First-principles data

tetragonal Ag2Pd3Zn (P4/mmm, #123) by DFT-HSE06 -> mean density of states in a window of roughly ±0.2 eV centred on EF 0.202 states/eV per atom
HfZrCS (R3m), (11-20) surface, 5.0 Å film by DFT-r2SCAN -> mean density of states in a window of roughly ±0.2 eV centred on EF 0.413 states/eV per atom
orthorhombic MoFe3 (Cmcm, #63) by DFT (LDA) -> mean density of states in a window of roughly ±0.2 eV centred on EF 0.964 states/eV per atom, DOS spin polarization near EF -10.97 %, highest spin magnetic moment among all atomic sites 2.295 μ_B
hexagonal LaCuSn (P6_3mc, #186) by DFT-PBEsol -> mean density of states in a window of roughly ±0.2 eV centred on EF 0.215 states/eV per atom, Hill shear modulus 39.48 GPa, E_VRH 99.89 GPa, elastic tensor component C11 144.9 GPa, elastic tensor component C12 55.77 GPa, elastic tensor component C13 56.13 GPa